DFT results

r2SCAN+rVV10 run on F₂HLiMg₁₀O₁₀ (space group R-3m) finished: volume of the unit cell (hexagonal axes) = 1329 Å³, number of formula units Z = 6
r2SCAN+rVV10 run on ClLiO₂Pb₂ (space group Cmc2₁) finished: volume of the unit cell = 503.3 Å³, number of atoms in the cell = 24, volume per atom = 20.97 Å³
r²SCAN run on Cr₄H₁₀Mn₅Tc (space group P4/mmm) finished: volume of the unit cell (Z = 1) = 145.2 Å³
r²SCAN run on Sc4CSeS2 (space group Cmmm) finished: volume of the unit cell = 273.0 Å³, number of atoms in the cell = 16
DFT-LDA run on Mg3As2P4 (space group P-43m) finished: volume of the unit cell = 195.8 Å³, number of atoms in the cell = 9, volume per atom = 21.76 Å³
r2SCAN+rVV10 run on As3Se4 (space group C2/m) finished: volume of the unit cell = 324.0 Å³, number of formula units Z = 2, volume per atom = 23.14 Å³
EAM (force field) run on PdPt3Ag4 (space group C222) finished: volume of the unit cell (16 atoms) = 244.5 Å³, volume per atom = 15.28 Å³
HSE run on VReCl6 (space group P-31m) finished: volume of the unit cell = 251.1 Å³, number of formula units Z = 1
PET-OMAD-S (machine-learned potential) run on cadmium thiogallate (CdGa₂S₄) finished: volume of the unit cell (14 atoms) = 310.8 Å³
r²SCAN run on SiC (silicon carbide) (space group Pnma) finished: volume of the unit cell = 584.6 Å³, number of formula units Z = 28, volume per atom = 10.44 Å³
vdW-DF3-opt2 run on I₄Mg₂PtTe₂ (space group P-3m1) finished: volume of the unit cell = 283.3 Å³, number of atoms in the cell = 9
GGA-PBE run on Ti2FeCoSb2 (space group P-4m2) finished: volume of the unit cell = 104.0 Å³, number of formula units Z = 1
r2SCAN+rVV10 run on C₂₁N (space group P-1) finished: volume of the unit cell (Z = 2) = 379.7 Å³
r2SCAN+rVV10 run on As₄CaSr₅ (space group Fdd2) finished: volume of the unit cell = 4981 Å³, number of formula units Z = 16
PET-OMAD-S+D3(BJ) (machine-learned potential) run on CO₂ (carbon dioxide) (space group P4₂/mnm) finished: volume of the unit cell (Z = 2) = 88.64 Å³
SevenNet-0 (machine-learned potential) run on SbO₂ (antimony tetroxide) (space group P4₂/mnm) finished: volume of the unit cell = 82.34 Å³, number of atoms in the cell = 6